Nb3Be2 (space group P4/mbm)
functional: DFT-r2SCAN
CIE 1976 lightness: 77
a* coordinate in CIELAB color space: 0.00
b* (CIELAB color): 2
chroma C*: 2

BaSiO3 (space group #2)
functional: DFT-r2SCAN
second-order elastic constant C24: 9.4 GPa
second-order elastic constant C25: -1.6 GPa
second-order elastic constant C26: -9.9 GPa
second-order elastic constant C34: 7.7 GPa
second-order elastic constant C35: -1.6 GPa
second-order elastic constant C36: 0.9 GPa